DFT results

1. SnS2 [Pa-3]: PBE unit cell volume 261.1 Å³, number of atoms in the cell 12, volume per atom 21.75 Å³
2. Ag5Pt2 [C2/m, No. 12]: r²SCAN+rVV10 unit cell volume 228.1 Å³, number of atoms in the cell 14